Simulation summary

compound; space group; method; result
francium lead mercury fluoride (Fr₃PbHg₂F₉); No. 164; r2SCAN shifted to the HSE06 gap; "ordinary-ray index of refraction at a wavelength of 589 nm 1.78; real part of the refractive index for E ∥ c at 589 nm 1.79"
lithium manganese chloride (Li₂MnCl₄); No. 74; r2SCAN+U shifted to the HSE06 gap; "refractive index along the a axis at 589 nm 1.73; RI at 589 nm (along b) 1.74; real part of the refractive index for E ∥ c at 589 nm 1.74"
rubidium vanadium molybdenum oxide (RbV₂MoO₈); No. 2; r2SCAN+U shifted to the HSE06 gap; "index of refraction at 589 nm along a principal axis tilted 55° from a 1.94; RI at 589 nm (32° from the c axis) 2.31; principal refractive index at 589 nm (40° from b) 2.32"
Sb₄O₅Cl₂; No. 14; r2SCAN+rVV10 shifted to the HSE06 gap; "index of refraction at 589 nm along a principal axis tilted 33° from a 2.20; RI at 589 nm (24° from the c axis) 2.25; RI at 589 nm (along b) 2.32"
cesium rubidium magnesium chloride (Cs₃RbMg₂Cl₈); No. 164; r2SCAN+rVV10 shifted to the HSE06 gap; "ordinary-ray index of refraction at a wavelength of 589 nm 1.58; real part of the refractive index for E ∥ c at 589 nm 1.60"
AlAsS3; C2/m; r2SCAN+rVV10 shifted to the HSE06 gap; "RI at 589 nm (4° from the c axis) 2.63; RI at 589 nm (along b) 2.85; refractive index n for 589 nm light polarised nearly normal to the b–c plane 2.91"
C₇H₆Cl₄N₂O₂; No. 9; r2SCAN+rVV10 shifted to the HSE06 gap; "RI at 589 nm (along b) 1.66; index of refraction at 589 nm along a principal axis tilted 22° from a 1.75; RI at 589 nm (20° from the c axis) 1.96"
Bi2TeSeCl2; P3m1; r2SCAN shifted to the HSE06 gap + SOC; "ordinary-ray index of refraction at a wavelength of 589 nm 3.71; real part of the refractive index for E ∥ c at 589 nm 3.10"
cesium sodium plutonium bromide (CsNaPuBr₆); No. 163; r2SCAN+rVV10 shifted to the HSE06 gap; "ordinary-ray index of refraction at a wavelength of 589 nm 1.82; real part of the refractive index for E ∥ c at 589 nm 1.79"
KCu₂IBr₂; No. 11; r2SCAN+rVV10 shifted to the HSE06 gap; "RI at 589 nm (along b) 2.03; RI at 589 nm (38° from the c axis) 2.05; index of refraction at 589 nm along a principal axis tilted 17° from a 2.11"
gadolinium osmium bromide (Gd₄OsBr₄); No. 15; r2SCAN+rVV10 shifted to the HSE06 gap; "index of refraction at 589 nm along a principal axis tilted 39° from a 2.99; RI at 589 nm (along b) 3.11; RI at 589 nm (40° from the c axis) 3.23"
lithium palladium zirconium oxide (Li₄PdZrO₆); No. 5; r2SCAN shifted to the HSE06 gap; "n(589 nm, E ⊥ ab) 2.19; refractive index along the a axis at 589 nm 2.31; RI at 589 nm (along b) 2.32"
strontium silver selenide (SrAg₂Se₂); No. 166; r2SCAN shifted to the HSE06 gap; "ordinary-ray index of refraction at a wavelength of 589 nm 2.86; real part of the refractive index for E ∥ c at 589 nm 2.71"
CsGeB₃O₇; No. 33; r2SCAN shifted to the HSE06 gap; "refractive index along the a axis at 589 nm 1.58; RI at 589 nm (along b) 1.60; real part of the refractive index for E ∥ c at 589 nm 1.60"
Pu₂P₃N₇; No. 18; r2SCAN shifted to the HSE06 gap; "refractive index along the a axis at 589 nm 2.34; RI at 589 nm (along b) 2.47; real part of the refractive index for E ∥ c at 589 nm 2.39"
potassium calcium manganese chloride (KCa₂MnCl₈); No. 10; r2SCAN+U+rVV10 shifted to the HSE06 gap; "RI at 589 nm (30° from the c axis) 1.70; RI at 589 nm (along b) 1.95; index of refraction at 589 nm along a principal axis tilted 32° from a 2.00"